Calculated properties

Within a constant relaxation time in r2SCAN with spin-orbit coupling, trigonal ordered Cs0.5Li0.5CdBi (space group P-3m1, no. 164) (temperature: 300, doping: 20) is found to have a Seebeck coefficient with 10²⁰ electrons per cm³ at 300 K from the bands alone of -50 μV/K and a Seebeck coefficient with 10²⁰ holes per cm³ at 300 K from the bands alone of 137 μV/K.
Within a constant relaxation time in r2SCAN, cubic K2PdBr6 (potassium palladium bromide) (space group Fm-3m, no. 225) (temperature: 300, doping: 20) is found to have a Seebeck coefficient with 10²⁰ electrons per cm³ at 300 K from the bands alone of -107 μV/K and a Seebeck coefficient with 10²⁰ holes per cm³ at 300 K from the bands alone of 300 μV/K.
Within a constant relaxation time in r2SCAN, rhombohedral K3Cu3P2 (potassium copper phosphide) (space group R-3m, no. 166) (temperature: 300, doping: 20) is found to have a Seebeck coefficient with 10²⁰ electrons per cm³ at 300 K from the bands alone of -144 μV/K and a Seebeck coefficient with 10²⁰ holes per cm³ at 300 K from the bands alone of 234 μV/K.